Computed values

With r2SCAN+rVV10 with HSE06 band edges, we obtain for AlAuTe2 in P4_2/m an n-type pinning energy below the conduction band minimum of 0.81 eV.